Simulation summary

Sn7Ti3O20 (#65) by BSE on r²SCAN => X-ray linear dichroism (XLD) at the oxygen K edge 2.27 Mb, Bethe-Salpeter exciton binding energy E_b of the first O 1s absorption peak 0.9 eV
pyroxene-type GaBiO3 by BSE on r²SCAN => X-ray linear dichroism (XLD) at the oxygen K edge 1.64 Mb, Bethe-Salpeter exciton binding energy E_b of the first O 1s absorption peak -0.8 eV